Simulation summary

When orthorhombic Cs2SrPbSb2 in Ibam, No. 72 is calculated with r2SCAN+rVV10, the formation energy from the elements is -0.70 eV per atom.
When monoclinic Sr2Ni in C2/m, No. 12 is calculated with r2SCAN+rVV10, the formation energy from the elements is 0.10 eV per atom.
We ran r2SCAN meta-GGA on Tc3O8 in Pmma and found that its formation energy from the elements is -1.51 eV per atom.
We ran AM05 on tetragonal La3Ga2 in I4/mmm, No. 139 and found that its formation energy from the elements is -0.42 eV per atom.
When C14H17ClN2O3 in P-1 is calculated with r2SCAN+rVV10, the formation energy from the elements is -0.21 eV per atom.
We ran r2SCAN+rVV10 on monoclinic CoPdSb6 in C2/m, No. 12 and found that its formation energy from the elements is -0.18 eV per atom.
We ran r2SCAN+rVV10 on monoclinic CaH2Cl6 in C2/c, No. 15 and found that its formation energy from the elements is -1.21 eV per atom.
When monoclinic PtBrCl3 in Cc, No. 9 is calculated with r2SCAN+rVV10, the formation energy from the elements is -0.55 eV per atom.